Computed values

| compound | symmetry | case | method | result |
|---|---|---|---|---|
| Ti2NiIrCu2Al2 | P-4m2 | 193Ir Mössbauer spectrum | r2SCAN | isomer shift against Ir metal (Ir) 1.44 mm/s |
| TaNiIrZn | I-4m2 | 193Ir Mössbauer spectrum | r2SCAN | isomer shift against Ir metal (Ir) 0.88 mm/s |
| orthorhombic La3IrPd2 | Cmmm | 193Ir nuclear gamma resonance (NGR) spectrum | r2SCAN | isomer shift against Ir metal (Ir) 2.43 mm/s |
| cubic ScRh6Ir | Fm-3m | 193Ir nuclear gamma resonance (NGR) spectrum | r2SCAN | isomer shift against Ir metal (Ir) 0.68 mm/s; quadrupole splitting (Ir) 0.00 mm/s |
| orthorhombic Mg8IrZn2 | Imm2 | 193Ir nuclear gamma resonance (NGR) spectrum | r2SCAN | isomer shift against Ir metal (Ir) 0.57 mm/s |
| tetragonal Fe5Rh4Ir | P4/mmm | 193Ir nuclear gamma resonance (NGR) spectrum | r2SCAN | isomer shift against Ir metal (Ir) -0.06 mm/s |
| monoclinic La8CoIrPt2 | P2/m | 193Ir nuclear gamma resonance (NGR) spectrum | r2SCAN | isomer shift against Ir metal (Ir) 3.46 mm/s |
| trigonal RbPbIrBr6 | P-31c | 193Ir nuclear gamma resonance (NGR) spectrum | r2SCAN+rVV10 | isomer shift against Ir metal (Ir) -2.02 mm/s |